1. L10 NiPd: r²SCAN+SOC magnetic moment per formula unit 1.20 μB
2. InGa3Se5 [P3m1]: r²SCAN+rVV10 magnetic moment per formula unit 0.00 μB
3. KBaVS₄ [P2₁/m]: PBE magnetic moment per formula unit 0.00 μB
4. ScOsO₄ [P4̄2₁m]: r2SCAN magnetic moment per formula unit 0.00 μB
5. rock-salt HfC [Fm3̄m]: r2SCAN magnetic moment per formula unit 0.00 μB
6. Rh3Cu2Ag2 [I4/mmm]: r2SCAN magnetic moment per formula unit 0.50 μB
7. CoNiPd₂Sn₄ [P2/m]: r2SCAN magnetic moment per formula unit 0.00 μB
8. L21 Ru₂MnGa: HSE06+D3 (remark: in its own antiferromagnetic order) magnetic moment per formula unit 0.00 μB
9. C₄H₁₀ONBr [P2₁/c]: r²SCAN+rVV10 magnetic moment per formula unit 0.00 μB
10. La₄NiOs₆Pt [R3̄m]: r2SCAN magnetic moment per formula unit 0.00 μB
11. Fe2GaSi [Fm-3m]: r2SCAN (remark: the magnetic order is undecided) magnetic moment per formula unit 0.00 μB
12. Lu₁₅BiV₁₆O₆₄ [I4̄m2]: r2SCAN magnetic moment per formula unit 0.00 μB
13. AgBe₂Zn₂P₃ [R3̄m]: r2SCAN magnetic moment per formula unit 0.00 μB
14. EuZnSbF [P4/nmm]: HSE03 (remark: other calculations of this phase find no net moment) magnetic moment per formula unit 7.00 μB
15. LiHfZr₃Cl₄ [R3̄m]: r²SCAN+D4 magnetic moment per formula unit 0.00 μB
16. NiAu2As2 [P2/m]: r²SCAN+rVV10 magnetic moment per formula unit 0.00 μB
17. Ti₃SiO₆ [C2]: r²SCAN+U magnetic moment per formula unit 0.00 μB
18. Cs₂CuPuBr₆ [C2/m]: r²SCAN+U magnetic moment per formula unit 5.0 μB
19. KPdGe [P4/nmm]: r2SCAN magnetic moment per formula unit 0.00 μB
20. CaP3NOF18 [P3]: r²SCAN+rVV10 magnetic moment per formula unit 0.00 μB
21. MnAuNbS4 [P2/m]: r²SCAN+rVV10 magnetic moment per formula unit 4.99 μB
22. CrBr₂ [P4₂/mnm]: HISS magnetic moment per formula unit 4.00 μB
23. CdI2-type MgBr2 [P-3m1]: HSE06+D3 magnetic moment per formula unit 0.00 μB
24. NiCl₂ [I2₁2₁2₁]: PBE magnetic moment per formula unit 0.00 μB
25. chalcopyrite ZnSiAs₂: r2SCAN magnetic moment per formula unit 0.00 μB
26. Zn₂AuSbO₆ [Pbam]: r²SCAN+rVV10 magnetic moment per formula unit 0.00 μB
27. Sr₂RuNbO₆ [I4/m]: r2SCAN magnetic moment per formula unit 1.0 μB
28. SrLa2Te4 [I-42d]: r2SCAN magnetic moment per formula unit 0.00 μB
29. VCo2NiSi2 [Pmc21]: r2SCAN (remark: another spin order may be lower) magnetic moment per formula unit 2.85 μB
30. CsFe₂SiAs [I4mm]: PBE (remark: another spin order may be lower) magnetic moment per formula unit 2.45 μB
31. Pd₁₂Au₃Zn [P4/mmm]: r2SCAN magnetic moment per formula unit 1.17 μB
32. WGaSi [P6₁22]: r2SCAN magnetic moment per formula unit 0.00 μB